Calculated properties

r2SCAN meta-GGA gives half-Heusler TiCoSb (#216) (slab: large) (remark: −1.34 eV on another face) an adsorption energy of O by r2SCAN of -1.81 eV.